According to SCAN, MgY$_{3}$N in Pm-3m, no. 221 (+1.5% biaxial strain in the (001) plane) has a mean atomic volume of 23 A^3/atom.
According to r²SCAN, Nb14WAu in Cmmm has a mean atomic volume of 18 A^3/atom.
At the r²SCAN level, PuOs$_{4}$P$_{12}$ in Im-3, no. 204 shows a mean atomic volume of 16 A^3/atom.
According to WC, Ni$_{2}$CuAl in I4/mmm, no. 139 has a mean atomic volume of 11 A^3/atom.
According to r²SCAN, U2Ir2In in P4/mbm (remark: doubtful) has a mean atomic volume of 21 A^3/atom.
According to r2SCAN+rVV10, Pb$_{2}$TeSe in R-3m, no. 166 has a mean atomic volume of 31 A^3/atom.
According to r2SCAN+rVV10, SnSe3 in P1 has a mean atomic volume of 28 A^3/atom.
At the MACE-MPA-0 (machine-learned potential) level, NbMnRu2 in P4/mmm shows a mean atomic volume of 15 A^3/atom.